DFT results

Task: estimate the DFT (r2SCAN) result for Cr2TiW2N5 (P3m1) (remark: another spin order may be lower).
Answer: total spin moment 2.46 μB/formula unit

Task: estimate the LDA+U result for ScFeB2O6 (R-3) (remark: not the ground state).
Answer: magnetic moment 5.0 μB/formula unit

Task: estimate the DFT (r2SCAN) result for CoNi (I41/amd).
Answer: net moment per formula unit 2.55 μB

Task: estimate the rVV10+SOC result for Eu2CuZn (R3m) (remark: another spin order may be lower).
Answer: total spin moment 14.53 μB per formula unit

Q: What does r²SCAN+rVV10 give for GaBH4 (F-43m)?
A: The net magnetic moment is 0.00 μB/formula unit.

Q: What does DFT (r2SCAN) give for LiScTi2O6 (R3)?
A: The net magnetic moment is 0.00 μB per formula unit.

Q: What does r²SCANh give for Mg2CdSb2 (Ibca)?
A: The magnetic moment is 0.00 μB/formula unit.

Task: estimate the DFT (r2SCAN) result for LuCdAl (Imma).
Answer: net moment 0.00 μB/formula unit

Task: estimate the DFT (r2SCAN) result for Li2AlF5 (P-1).
Answer: net magnetic moment 0.00 μB/formula unit

Q: What does DFT-PBEsol give for NiWO4 (P2/c) (remark: not the ground state)?
A: The magnetic moment is 2.00 μB per formula unit.

Q: What does DFT (r2SCAN) give for CuMg2GaSe4 (I-42m)?
A: The magnetic moment is 0.00 μB/formula unit.

Task: estimate the DFT-PBEsol result for Mn2Co5 (C2/m) (remark: another spin order may be lower).
Answer: magnetic moment 7.71 μB/formula unit

Q: What does DFT (r2SCAN) give for CoNi4Pt7 (P-1)?
A: The total spin moment is 8.15 μB per formula unit.

Task: estimate the r²SCAN+rVV10 result for Gd2AuBi4 (P-4m2).
Answer: net magnetic moment per formula unit 0.00 μB

Task: estimate the r²SCAN+rVV10 result for Cs2NiBr5 (P4/mmm).
Answer: net magnetic moment 0.00 μB/formula unit

Q: What does HSEsol give for Pb7CdSn8Te16 (Cm)?
A: The net moment per formula unit is 0.00 μB.

Task: estimate the DFT-PBE result for KLaGeS4 (P21).
Answer: total spin moment 0.00 μB per formula unit

Task: estimate the r²SCAN+rVV10 result for CaZnSiO4·H2O (Cc).
Answer: net moment 0.00 μB per formula unit

Q: What does r²SCAN+rVV10 give for Pt9Ge2As6 (Fm-3m)?
A: The total spin moment per formula unit is 0.00 μB.

Q: What does DFT (r2SCAN) give for Ca2Fe2As2N (C2/m)?
A: The magnetic moment is 0.00 μB/formula unit.

Q: What does HSE06+D3 give for MgSn2P2 (R-3m)?
A: The magnetic moment is 0.00 μB/formula unit.

Q: What does DFT (r2SCAN) give for LaCr3 (P21/m)?
A: The magnetic moment is 0.00 μB per formula unit.

Task: estimate the r²SCAN+U result for Sr2Y4Cu2Fe2O13 (C2/c).
Answer: total magnetic moment 0.00 μB per formula unit

Q: What does DFT (r2SCAN) give for Nd6Zn5 (Immm) (remark: 4f moments left out)?
A: The total magnetic moment is 0.00 μB per formula unit.

Q: What does r²SCAN-L give for ZrFeNi4 (F-43m)?
A: The total spin moment per formula unit is 3.81 μB.

Q: What does DFT (r2SCAN) give for Zr16InC8Te7 (P-6m2)?
A: The net magnetic moment is 0.00 μB per formula unit.

Task: estimate the hybrid DFT (HSE06) result for Ag2CuPO4 (P1).
Answer: net moment 0.00 μB/formula unit

Task: estimate the DFT (r2SCAN) result for LiLuPt3Be13 (Imm2).
Answer: total magnetic moment 0.00 μB per formula unit

Task: estimate the DFT (r2SCAN) result for Mn3FeIr6 (P4/mmm).
Answer: magnetic moment 2.96 μB/formula unit

Q: What does DFT (r2SCAN) give for HfNi3 (Pm-3m)?
A: The net moment is 0.00 μB per formula unit.

Q: What does DFT (r2SCAN) give for Hf36ZnSi17C18 (P-6m2)?
A: The magnetic moment per formula unit is 0.00 μB.

Task: estimate the r²SCAN+rVV10 result for C10H17Cl3CuN4O (P-1).
Answer: magnetic moment 0.00 μB/formula unit